Computed values

OsAsTe (P2₁/c)
functional: r2SCAN
calculated electronic band gap: 0.50 eV

BaMg₂N₂ (P3̄m1)
functional: r2SCAN
band gap E_g neglecting spin-orbit coupling (r2SCAN): 1.34 eV

FeCuSn₄ (I4/mcm)
functional: r²SCAN + spin-orbit coupling
magnetic anisotropy constant K: 0.55 MJ/m³
MAE: 0.42 meV per magnetic atom

Ba₈Pd₈O₂₃(021̄) surface (P1̄), on: cation
functional: r2SCAN
energy change upon CO adsorption on a metal or metalloid ion: -0.27 eV
energy change upon H₂O adsorption on a metal or metalloid ion: -1.00 eV
cation-site adsorption energy of CO relative to that of H₂O: 0.73 eV

O3-lithium chromite, spins alternating (0001) planes
functional: PBEsol
magnetic moment: 0.00 Bohr magnetons per atom

Sc₃Co₂Al₉ (Immm)
functional: r2SCAN
calculated electronic band gap: 0.00 eV

Ni₃In₂Sn (P6/mmm)
functional: r2SCAN
ω_p: 5.1 eV
rms Fermi velocity √⟨v_F²⟩: 0.51 ×10⁶ m/s
spin-summed Fermi-level DOS: 0.64 per eV per atom
electron–phonon coupling constant λ: 0.21
transport e-ph coupling strength (λ_tr): 0.22
energy below which phonons contribute 50% of the transport coupling constant λ_tr: 17 meV

UNiAl (P6̄2m)
functional: r2SCAN
U 6d contribution to N(E_F) in states per eV per U atom: 0.28
U 5f contribution to N(E_F) in states per eV per U atom: 0.89
Ni 3d contribution to N(E_F) in states per eV per Ni atom: 0.16
Al 3p contribution to N(E_F) in states per eV per Al atom: 0.14

CuH₃NBr (P2₁)
functional: DD-PBE0
calculated electronic band gap: 3.59 eV

Li₂RuCdH₆ (Cm)
functional: r2SCAN
E_hull: 15 meV atom⁻¹
cohesive energy E_c: 2.73 eV atom⁻¹
crystallographic density D_x: 2.89 g/cm^3

ZrRh₄Al₅ (P4/mmm)
functional: r2SCAN
plasma frequency ω_p: 3.73 eV
Fermi velocity v_F (rms): 5.27 ×10⁵ m/s
product of resistivity and mean free path: 20.7 ×10⁻¹⁶ Ω m²
minimum plasma energy ħω_p: 3.40 eV
maximum Drude plasma frequency: 3.88 eV
ρ × λ (best axis): 18.0 ×10⁻¹⁶ Ω m²

BaRhZn₂Ga (P4/mmm)
functional: r2SCAN
V_zz at the Ba nucleus: 0.01 ×10²¹ V/m²
V_zz at the Rh nucleus: 1.49 ×10²¹ V/m²
rhodium electric field gradient (EFG) asymmetry parameter: 0.00
V_zz at the Zn nucleus: -13.8 ×10²¹ V/m²
zinc electric field gradient (EFG) asymmetry parameter: 0.08
absolute value of the nuclear quadrupole coupling constant of zinc: 40.7 MHz